Simulation summary

Crystal	Space group	Functional	net magnetic moment μ [μB/atom]
AgNiIrF6	P-31c	r2SCAN+U	0.00